{"compound": "monoclinic K2Pb2TeSe2", "space_group": "C2/m", "method": "r2SCAN+rVV10", "theoretical Eg^dir [eV]": 1.10, "theoretical fundamental gap including spin–orbit effects [eV]": 0.63}
{"compound": "tetragonal Ag2InAlSe4", "space_group": "I-4", "method": "r2SCAN+rVV10", "nearest-neighbour Al–Se distance [Å]": 2.39, "nearest-neighbour In–Se distance [Å]": 2.59, "nearest-neighbour Ag–Se distance [Å]": 2.63}
{"compound": "orthorhombic MnIrSi", "space_group": "Pnma", "method": "r2SCAN", "max. atomic-sphere spin moment ms [Bohr magnetons]": 3.86, "E(best non-AM order) − E(best AM order) [meV per magnetic atom]": -101, "lab value": "ordered moment = 3.8 μB (for Mn, non-collinear cycloidal magnetic structure, neutron scattering)"}
{"compound": "orthorhombic TiGeSe4", "space_group": "Cmc21", "method": "r2SCAN+rVV10 and r2SCAN", "conduction-band Fröhlich electron–phonon coupling constant": 0.437, "electron-polaron binding energy Eb [meV]": 11, "polaronic electron mass [m_0]": 0.76, "Frohlich coupling strength for holes": 0.408, "binding energy E_pol of a hole polaron [meV]": 9.9, "hole-polaron mass m_pol [m_0]": 0.59}